Computed values

[r2SCAN] La₂Rh₄GeSi₃ [No. 115]: formation energy = -1.05 eV per atom
[r2SCAN+rVV10] Nb₂Se [No. 129]: orbital-resolved DOS at EF for Nb 4d (eV⁻¹ per Nb atom) = 0.80, orbital-resolved DOS at EF for Se 4p (eV⁻¹ per Se atom) = 0.14
[r2SCAN] La₂Pt₆AlSi [No. 59]: imaginary part of the dielectric constant due to interband transitions at 0.5 eV = 86, imaginary part of the dielectric constant due to interband transitions at 0.75 eV = 47, imaginary part of the dielectric constant due to interband transitions at 1 eV = 28, imaginary part of the dielectric constant due to interband transitions at 1.25 eV = 23, imaginary part of the dielectric constant due to interband transitions at 1.5 eV = 22, imaginary part of the dielectric constant due to interband transitions at 2 eV = 18
[r2SCAN] PtGa₃ [No. 63]: orbital-resolved DOS at EF for Pt 5d (eV⁻¹ per Pt atom) = 0.13, orbital-resolved DOS at EF for Ga 4s (eV⁻¹ per Ga atom) = 0.056, orbital-resolved DOS at EF for Ga 4p (eV⁻¹ per Ga atom) = 0.20
[r2SCAN+rVV10] Zn₃In₂GaAs₃Te₃ [No. 25]: net magnetic moment μ = 0.00 μ_B/atom
[r2SCAN+rVV10] La₆BiAs₄ [No. 63]: Vzz(Bi) = -20.2 ×10²¹ V/m², EFG asymmetry parameter η at the Bi site = 0.76, absolute value of the nuclear quadrupole coupling constant of bismuth = 206 MHz, highest-frequency Bi NQR line = 32.6 MHz
[r2SCAN] Sc2Mg2Ag [I4/mmm]: room-temperature resistivity = 31.0 μΩ·cm
[HSE06] ordered BaI₁.₅Br₀.₅ [No. 164]: unit cell dimension a = 5.905 Å, c = 8.098 Å, density ρ = 4.993 g/cm^3, mean nearest-neighbor separation = 3.587 Å
[r2SCAN] SrMnSb2 [P4/nmm], (103) surface: work function = 3.45 eV
[r2SCAN] Ca₂Pd₄Si₃ [No. 64]: imaginary part of the dielectric constant due to interband transitions at 3 eV = 7.6, imaginary part of the dielectric constant due to interband transitions at 5 eV = 6.3
[PBEsol] MgGaAlSe₃Te [No. 1]: hole eff. mass (directional harmonic avg.) = 0.398 mₑ, G_Hill = 17.46 GPa, Young's modulus E in the Hill approximation = 44.62 GPa, ν_VRH = 0.278, aggregate compressional wave velocity VP = 3.628 km s⁻¹
[r2SCAN] LiNbO3-type LiReO₃: electronic density of states N(EF) with SO coupling = 0.40 per eV per atom
[r2SCAN+rVV10] CoS (cobalt(II) sulfide) [No. 129]: absorption cross section per unit volume of a small sphere in water from 400 to 700 nm = 14 μm²/μm³, absorption cross section per unit volume of a small sphere in water from 700 to 1350 nm = 7.1 μm²/μm³
[LAK] HfNb2MoC4 [C2/m], +1.5% uniaxial strain along [001], other dimensions held: DOS within ~0.2 eV of EF = 0.398 states/eV per atom
[r2SCAN] La₃ZrZn₄ [No. 123]: maximum spin moment within an atomic sphere = 0.23 Bohr magnetons
[HSE06] ThNF [R-3m], interstitial Th (remark: further charges may be stable): ε(+3/+4) − Ev = 1.41 eV, Ec − ε(+3/+4) = 1.88 eV, ε(+2/+3) − Ev = 1.46 eV, Ec − ε(+2/+3) = 1.82 eV, ε(+1/+2) − Ev = 2.22 eV, Ec − ε(+1/+2) = 1.07 eV
[r2SCAN with HSE06 band edges] calcite-type indium borate, substitutional Sn impurity at the In site, in the growth limit that most favours this defect (remark: further charges may be stable): formation energy for EF in the middle of the band gap = -0.72 eV
[r2SCAN] KTl(BH4)2 [R-3m]: ⟨V_Bader⟩(K) = 20.9 Å³, ⟨V_Bader⟩(Tl) = 32.1 Å³, ⟨V_Bader⟩(B) = 4.1 Å³, ⟨V_Bader⟩(H) = 11.0 Å³
[a dielectric-dependent hybrid + spin-orbit coupling] LaScO₃–AgTaO₃ heterointerface, strained to KNbO₃ (001) (remark: this method failed a lab check: barrier for electrons): conduction band offset of AgTaO₃ with respect to LaScO₃ = -2.326 eV
[r2SCAN+U] UGeO₄ [No. 88]: electron occupation of the 6d subshell per uranium atom = 1.4, DOS-weighted average of E − E_VBM over occupied U 6d states = -4.93 eV, electron occupation of the 5f subshell per uranium atom = 2.6, DOS-weighted average of E − E_VBM over occupied U 5f states = -0.99 eV, electron occupation of the 4s subshell per germanium atom = 0.5, DOS-weighted average of E − E_VBM over occupied Ge 4s states = -8.56 eV
[LDA] MgIn₂GeN₄ [No. 6]: hole eff. mass (directional harmonic avg.) = 0.244 mₑ
[HSE06 + spin-orbit coupling] HgC₄N₂H₄Cl₂ [No. 12], n-type carriers: Seebeck coefficient S at T = 600 K and doping concentration 1e+18 cm⁻³ = -652 μV K⁻¹, Seebeck coefficient S at T = 600 K and doping concentration 1e+19 cm⁻³ = -454 μV K⁻¹, Seebeck coefficient S at T = 600 K and doping concentration 1e+20 cm⁻³ = -260 μV K⁻¹, Seebeck coefficient S at T = 600 K and doping concentration 1e+21 cm⁻³ = -92 μV K⁻¹
[r2SCAN with HSE06 band edges] Ca4SiN4 [P21/c], S on N's site, site 4e at 0.4 0.53 0.6 (remark: further charges may be stable): ε(0/+1) − Ev = 2.43 eV, Ec − ε(0/+1) = 0.03 eV
[r2SCAN] Mg₂Pt (101) surface [No. 140], Mg-terminated, with Pt beneath: work function = 3.89 eV
[PBEsol] PtSi2 [Pnnm], Ir substituting for Pt, 1 in 8: DOS within ~0.4 eV of EF = 0.331 states/eV per atom
[TM] In₃GaAl₂P₆ [No. 115]: calculated smallest valence-to-conduction band gap at the same k-point = 1.600 eV
[r2SCAN] AlGe2Si2As [P3m1], (10-13) surface: surface energy = 1.28 J/m²
[r2SCAN] Ca₃Pd₄ [No. 148]: ⟨V_Bader⟩(Ca) = 13.1 Å³, ⟨V_Bader⟩(Pd) = 26.3 Å³
[r2SCAN] Ca2MgCu [Cmcm]: absorption cross section per unit volume of a small sphere in water from 400 to 700 nm = 39 μm²/μm³, absorption cross section per unit volume of a small sphere in water from 700 to 1350 nm = 5.7 μm²/μm³
[HSE06] FeWO₄Cl [No. 59], ↑↓↑↓ spin order: highest spin moment of any atom = 4.189 Bohr magnetons, energy relative to the FM-initialized state = -3.368 meV per Fe atom
[r2SCAN] TaNiRh₂ [No. 123]: net magnetic moment μ = 0.17 μ_B/atom
[r2SCAN+rVV10] TiS₃ monolayer on a NiTe₂ electrode: unrelaxed W_sep = 0.366 J/m², interlayer distance = 3.22 Å, contact work function = 4.65 eV, ΔE_vac on adding the sheet = 0.376 eV